Computed values

Formula, Symmetry, Method, First-neighbor distance r(Fe–Co) [Å], d_NN(Fe–Fe) [Å], First-neighbor distance r(Fe–Si) [Å]
orthorhombic Fe14CoSi, #65, r²SCAN, 2.45, 2.45, 2.47